{"formula": "NdMnO3", "sg": "Pnma", "xc": "r2SCAN+U", "dν/dP of the highest-wavenumber mode [cm-1/GPa]": 3.5, "Grüneisen constant of the highest-frequency vibration": 0.86, "bulk modulus B [GPa]": 147}
{"formula": "BaV4O9", "sg": "P2/c", "case": "(100) surface, ending in half a plane of Ba over O, from the bulk band edges", "xc": "HSE06", "VBM depth below vacuum [eV]": 4.53}
{"formula": "Mg2TaPt3Sb3", "sg": "Cc", "xc": "HSE06", "calculated direct band gap [eV]": 0.44, "bandgap calculated with spin–orbit coupling (SOC) [eV]": 0.34, "calculated lowest direct bandgap including spin-orbit interaction [eV]": 0.34}
{"formula": "LuOSe", "sg": "C2/m", "case": "element: Se", "xc": "r2SCAN, harmonic", "softest optical mode frequency at the Γ point (r2SCAN, negative for an unstable mode) [cm^-1]": 85, "highest Γ-point phonon frequency without LO-TO splitting (r2SCAN) [cm^-1]": 482, "ω_min at cell-doubling q-points (r2SCAN, negative if imaginary) [cm^-1]": 36, "max. imag. phonon freq. (r2SCAN, listed as negative, 0 if none) [cm^-1]": 0, "maximum phonon wavenumber at the r2SCAN level [cm^-1]": 559, "average phonon frequency (r2SCAN) [cm^-1]": 228}
{"formula": "Zn9Pd4Y11", "sg": "Cmmm", "xc": "r2SCAN", "electronic density of states at the Fermi level N(EF) [per eV per atom]": 0.70}
{"formula": "AgBaSF", "sg": "P4/nmm", "case": "nitrogen at the sulfur position (NS), in the growth that favours it most", "xc": "r2SCAN with HSE06 band edges", "defect formation energy with EF halfway between the VBM and CBM [eV]": 4.70}
{"formula": "NiCu3O6", "sg": "R-3", "xc": "r2SCAN+U", "formation energy [eV per atom]": -0.71}
{"formula": "Sb4Se4Br3Cl", "sg": "Cm", "xc": "PET-MAD-S 1.6+D3(BJ) (machine-learned potential)", "lowest optical-branch frequency at the BZ center (negative for an imaginary mode) [cm^-1]": 24.49}
{"formula": "PuCe4O10", "sg": "I4/mmm", "xc": "r2SCAN+U", "V/N [Å³ per atom]": 13.4}
{"formula": "FeBi25O39", "sg": "P1", "xc": "r2SCAN+U", "bandgap calculated with spin–orbit coupling (SOC) [eV]": 2.47}
{"formula": "orthorhombic SiSe2", "case": "nitrogen at the selenium position (NSe)", "xc": "r2SCAN+rVV10 with HSE06 band edges", "remark": "further charges may be stable", "ZPL (e⁻ capture at q = 0) [eV]": 1.58, "relaxation energy for electron capture in charge state 0 [eV]": 0.76, "average vibrational quantum for electron capture by a centre of charge 0 [meV]": 48, "classical barrier for electron capture by multiphonon emission at a center of charge 0 [eV]": 0.22, "free-to-bound emission peak (radiative electron capture, initial q = 0) [eV]": 0.82, "emission FWHM at room temperature for electron capture in charge state 0 [eV]": 0.53}
{"formula": "Ti5Rh3", "sg": "Im-3m", "xc": "r2SCAN", "number of 3d electrons per titanium atom in filled states": 2.9, "titanium 3d band centre (filled states only, Fermi level at zero) [eV]": -1.95, "number of 4d electrons per rhodium atom in filled states": 8.3, "rhodium 4d band centre (filled states only, Fermi level at zero) [eV]": -3.52}
{"formula": "monoclinic Ti3Bi4O12", "case": "electrons in the conduction band", "xc": "r2SCAN with spin–orbit coupling", "thermopower S with 1e+18 carriers/cm³ at room temperature [μV/K]": -515, "thermopower S with 1e+19 carriers/cm³ at room temperature [μV/K]": -317, "thermopower S with 1e+20 carriers/cm³ at room temperature [μV/K]": -128, "thermopower S with 1e+21 carriers/cm³ at room temperature [μV/K]": -43}
{"formula": "Sn4GaAlY4", "sg": "Pmmn", "case": "2 + 2 superlattice", "xc": "r2SCAN", "crystallographic density Dx [g/cm³]": 6.038, "mean nearest-neighbour distance [Å]": 2.969, "lattice parameter a [Å]": 6.766, "lattice parameter b [Å]": 8.965, "c-axis lattice parameter [Å]": 8.407, "average bond length from Ga to its 8 closest atoms [Å]": 3.057}
{"formula": "Sn4Ti6Sc", "sg": "R-3m", "xc": "r2SCAN", "remark": "the magnetic order is undecided", "maximum atomic magnetic moment μ_max [μB]": 0.86, "saturation magnetic polarisation Js [T]": 0.34, "magnitude of the spin polarisation of the Fermi-level density of states [%]": 44, "FM stabilisation energy against the most favourable competing order [meV per magnetic atom]": 3}
{"formula": "InPt9Hf2", "sg": "P4/mmm", "xc": "r2SCAN", "bulk modulus K [GPa]": 236}